Computed values

Calculations on Pd7ZnSb2As2 (space group I4/mmm) with SevenNet-0 (machine-learned potential) yield a unit-cell volume of 463.6 Å³ and a number of atoms in the cell of 24.
Calculations on SnGeSeTe (space group R3m) with MACE-MPA-0 (machine-learned potential) yield a conventional cell volume (hexagonal axes) of 343.5 Å³, a number of formula units Z of 3 and a volume per atom of 28.63 Å³.
Calculations on Sr2In2O5 (space group I-42m) with r2SCAN yield a cell volume V (18 atoms) of 289.7 Å³.
With PBEsol, we obtain for Ag7Cu3 (space group P4/mmm) a volume of the unit cell (Z = 1) of 150.7 Å³.
With PET-OMat-S (machine-learned potential), we obtain for CsErS2 (space group R-3m) a volume of the unit cell (hexagonal axes, 12 atoms) of 346.3 Å³ and a volume per atom of 28.86 Å³.
With PET-MAD-S 1.6 (machine-learned potential), we obtain for Al3GaTe4 (space group Pm-3m) a unit cell volume (8 atoms) of 197.2 Å³.
With PBEsol, we obtain for PdNi2Si2 (space group I4/mmm) a volume of the unit cell (Z = 2) of 127.9 Å³.
Calculations on TiWPtAl3 (space group Amm2) with r2SCAN yield a volume of the unit cell of 180.5 Å³, a number of atoms in the cell of 12 and a volume per atom of 15.04 Å³.
Calculations on rock salt lead(II) telluride with PET-OMat-S (machine-learned potential) yield a unit cell volume of 284.0 Å³ and a number of formula units Z of 4.
Calculations on Ba3Ga2WO9 (space group P-3m1) with r2SCAN yield a volume of the conventional unit cell of 193.8 Å³ and a number of formula units Z of 1.
Calculations on Ca2ScIO6 (space group R3) with SevenNet-0 (machine-learned potential) yield a unit cell volume (hexagonal axes, Z = 3) of 425.5 Å³.
With r2SCAN, we obtain for Cd4As5P3 (space group P2) a conventional cell volume of 291.2 Å³ and a number of formula units Z of 1.